orthorhombic AgHSe in Aem2 by r2SCAN+rVV10 -> volume of the unit cell 239.9 Å³, number of formula units Z 4
orthorhombic Y₃CuS in Pnma by r2SCAN -> volume of the unit cell 488.4 Å³, number of atoms in the cell 20
hexagonal Ti₃Cr₂MoN₆ in P-6 by PBEsol -> volume of the unit cell (12 atoms) 115.7 Å³
tetragonal Np₂SbO₂ in I4/mmm by r2SCAN+rVV10 -> volume of the unit cell (10 atoms) 200.2 Å³
scandium orthoaluminate perovskite by HSE06 -> volume of the unit cell 185.0 Å³, number of formula units Z 4
tetragonal Ca₄PSe₂Cl in I4/mmm by r2SCAN -> volume of the unit cell 410.6 Å³, number of atoms in the cell 16, volume per atom 25.66 Å³
tetragonal Li₃AuBr₄ in I4/mmm by PBE -> volume of the unit cell (Z = 2) 362.3 Å³, volume per atom 22.64 Å³
cubic Cs₂NaAlBr₆ in Fm-3m by MS0 -> volume of the unit cell 1312 Å³, number of atoms in the cell 40, volume per atom 32.79 Å³
rhombohedral HgPbAsBi in R3m by PBE -> volume of the unit cell (hexagonal axes) 442.9 Å³, number of atoms in the cell 12, volume per atom 36.90 Å³
orthorhombic gallium(III) arsenate (GaAsO₄) in Imma by HSE06 -> volume of the unit cell 915.8 Å³, number of atoms in the cell 72
rock-salt NbC in Fm-3m by PBEsol -> volume of the unit cell 87.96 Å³, number of atoms in the cell 8
tetragonal Ag₃BiTe₄ in I4/mmm by HSE06 -> volume of the unit cell (Z = 2) 433.7 Å³, volume per atom 27.11 Å³
tetragonal Tl₂FeF₅ in P4/mmm by PET-OMat-S (machine-learned potential) -> volume of the unit cell (Z = 1) 161.7 Å³
cubic Sc₃AlO in Pm-3m by r2SCAN+rVV10 -> volume of the unit cell 82.95 Å³, number of atoms in the cell 5
rhombohedral Co₃NiSi₄ in R3 by GFN1-xTB (tight binding) -> volume of the unit cell (hexagonal axes, Z = 3) 280.4 Å³
gamma-TiAl in P4/mmm by r2SCAN -> volume of the unit cell 32.18 Å³, number of formula units Z 1
tetragonal Ti₂Ru₄Ni₂Al₃Si in I4mm by r2SCAN -> volume of the unit cell (24 atoms) 315.0 Å³
tetragonal potassium tetrafluoridobromate(III) (KBrF₄) in I4/mcm by PBEsol -> volume of the unit cell 424.9 Å³, number of formula units Z 4
tetragonal W₃Mo₂Ru₅ in P4/mmm by r2SCAN -> volume of the unit cell (10 atoms) 146.6 Å³
tetragonal barium metatitanate by MACE-MPA-0 (machine-learned potential) -> volume of the unit cell (5 atoms) 67.18 Å³
trigonal Ni₄In₃Sn₂Sb in P3m1 by r2SCAN -> volume of the unit cell 186.5 Å³, number of formula units Z 1
rhombohedral RbPt₄Ge₂ in R-3m by r2SCAN -> volume of the unit cell (hexagonal axes, Z = 3) 439.7 Å³
orthorhombic Mg₂ZnTeSe₂ in Imm2 by r2SCAN+rVV10 -> volume of the unit cell (12 atoms) 322.9 Å³
ε-LiV₂O₅ by r2SCAN -> volume of the unit cell (Z = 2) 183.8 Å³, volume per atom 11.49 Å³
orthorhombic SrBiO₂Cl in Cmcm by PBEsol -> volume of the unit cell 390.9 Å³, number of formula units Z 4
rhombohedral barium fluorogermanate (BaGeF₆) in R-3m by HSE06 -> volume of the unit cell (hexagonal axes) 337.6 Å³, number of formula units Z 3, volume per atom 14.07 Å³
monoclinic Pb₈S₅SeTe₂ in P2/m by SOGGA11 -> volume of the unit cell 448.1 Å³, number of formula units Z 1, volume per atom 28.01 Å³
orthorhombic YNiAl₂ in Cmcm by MACE-MPA-0 (machine-learned potential) -> volume of the unit cell (16 atoms) 285.5 Å³
orthorhombic CsCdAuS₂ in Cmme by r2SCAN-L -> volume of the unit cell (20 atoms) 576.2 Å³
rhombohedral Co₃Ni in R-3m by PBEsol -> volume of the unit cell (hexagonal axes) 124.7 Å³, number of atoms in the cell 12
Y2Zn2O5 in Pc by r2SCAN -> volume of the unit cell (Z = 8) 953.3 Å³
LaFe4Co5Si4 in I4/mcm by r2SCAN -> volume of the unit cell 706.7 Å³, number of atoms in the cell 56, volume per atom 12.62 Å³